DFT results

gillespite-type CrSrSi<sub>4</sub>O<sub>10</sub>
functional: r²SCAN+U shifted to the HSE06 gap
refractive index for 589 nm light polarised normal to the c axis: 1.61
refractive index for 589 nm light polarised parallel to the c-axis: 1.62